LaO₅SiSm (space group C2/c, #15) / r²SCAN+rVV10 (remark: 4f moments left out) / net moment m per formula unit: 0.00 Bohr magnetons
PRhS (space group P2₁3, #198) / r²SCAN+rVV10 / net moment m per formula unit: 0.00 Bohr magnetons
CdS₄Sc₂ (space group Imma, #74) / r2SCAN meta-GGA / net moment m per formula unit: 0.00 Bohr magnetons
GeSc₂Te₄ (space group R3̄m, #166) / r²SCAN+rVV10 / net moment m per formula unit: 0.00 Bohr magnetons
Ce3Al (space group P63/mmc) / BLYP / net moment m per formula unit: 2.5 Bohr magnetons
CoAl2TeO8 (space group Cmmm) / DFT (PBEsol) (remark: other calculations of this phase find no net moment) / net moment m per formula unit: 1.00 Bohr magnetons
magnesium manganese(III) oxide (space group R3m, #160) / r2SCAN meta-GGA (remark: not the ground state) / net moment m per formula unit: 8.00 Bohr magnetons
Cs₂O₃Sn₂ (space group Pnma, #62) / r²SCAN+rVV10 / net moment m per formula unit: 0.00 Bohr magnetons
Fe₃Ir₄Li (space group P4/mmm, #123) / r2SCAN meta-GGA / net moment m per formula unit: 0.00 Bohr magnetons
Al₄Mo₂Y (space group I4/mmm, #139) / r2SCAN meta-GGA / net moment m per formula unit: 0.00 Bohr magnetons
Ba₃Bi₅Sb₄ (space group P4/mmm, #123) / r²SCAN+rVV10 / net moment m per formula unit: 0.00 Bohr magnetons
I₂Pb₂S (space group P4̄m2, #115) / r²SCAN+rVV10 / net moment m per formula unit: 0.00 Bohr magnetons
Ba₄CuPd₃ (space group Pmm2, #25) / r2SCAN meta-GGA / net moment m per formula unit: 0.00 Bohr magnetons
Br₃NaV (space group R3c, #161) / r²SCAN+U+rVV10 / net moment m per formula unit: 3.0 Bohr magnetons
Ba₂CuO₆Te (space group P1̄, #2) / r²SCAN+U / net moment m per formula unit: 0.00 Bohr magnetons
Rb2FeF6 (space group C2/m) / r²SCAN+U (remark: the magnetic order is undecided) / net moment m per formula unit: 4.00 Bohr magnetons
InN₃Zr₂ (space group P3̄m1, #164) / r2SCAN meta-GGA / net moment m per formula unit: 0.00 Bohr magnetons
strontium manganese trioxide (space group P6₃/mmc, #194) / HSE06 hybrid DFT (remark: other calculations of this phase find no net moment) / net moment m per formula unit: 3.0 Bohr magnetons
CoFe₆Mn (space group R3̄m, #166) / r2SCAN meta-GGA / net moment m per formula unit: 21.43 Bohr magnetons
AlIr₂Mn₂ (space group P4/mmm, #123) / r2SCAN meta-GGA / net moment m per formula unit: 0.14 Bohr magnetons
Al₂Co₃Ru₃ (space group P6̄m2, #187) / vdW-DF2 (remark: another spin order may be lower) / net moment m per formula unit: 5.84 Bohr magnetons
MnNbO₄ (space group I4̄m2, #119) / DFT (PBE) / net moment m per formula unit: 3.94 Bohr magnetons
Bi₁₅O₄₈Sc₁₆Tc (space group P1, #1) / r2SCAN meta-GGA / net moment m per formula unit: 4.0 Bohr magnetons
MgPtSn₂ (space group C2, #5) / r2SCAN meta-GGA / net moment m per formula unit: 0.00 Bohr magnetons
GeMnO₄Zn (space group Pnma, #62) / r²SCAN+U / net moment m per formula unit: 0.00 Bohr magnetons
Sc2Cd2O (space group Fd-3m) / r²SCAN+rVV10 / net moment m per formula unit: 0.00 Bohr magnetons
Fe5Rh4Ge (space group C2/m) / r2SCAN meta-GGA / net moment m per formula unit: 18.71 Bohr magnetons
CoIrSi₄Ta₂Zr₂ (space group C222, #21) / r2SCAN meta-GGA (remark: another spin order may be lower) / net moment m per formula unit: 2.0 Bohr magnetons